Task: estimate the DFT-r2SCAN result for Y₂ZrP₃ [No. 139].
Answer: formation energy relative to the convex hull 41 meV per atom, atomisation energy per atom 5.74 eV per atom, DOS(E_F) 0.25 per eV per atom, unrenormalised electronic heat capacity coefficient 3.60 mJ/(mol K²) and density 4.72 g/cm³

Task: estimate the PBEsol+DMFT result for cubic perovskite PbVO₃.
Answer: Sommerfeld coefficient γ 8.045 mJ/(mol K²)

Q: What does DFT-r2SCAN give for Pd₅In₃ (In → Al substitution at 6 of 12 In sites)?
A: The relative volume change upon formation from the pure elements is -9.98 %, the energy of formation ΔE_f is -0.721 eV/atom and the signed distance to the convex hull of competing phases (negative if stable) is 0.0045 eV/atom.

Task: estimate the DFT (LDA) result for zinc-blende beryllium selenide (BeSe) [No. 216].
Answer: orientation-averaged linear thermal expansion coefficient α_L(300 K) 6.561 ×10⁻⁶ K⁻¹, mode-averaged Grüneisen parameter at T = 300 K 0.842, C_P(T = 300 K) 39.18 J/(mol K) and S_298.15 42.44 J/(mol K)